Computed values

Compound & Space group & Functional & Result \\
\hline
Fr5HF4 & I4/m & mBEEF & conventional cell volume 626.7 Å³; number of formula units Z 2 \\
A15 vanadium-gallium & - & DFT (PBEsol) & conventional cell volume 105.3 Å³; number of atoms in the cell 8; volume per atom 13.17 Å³ \\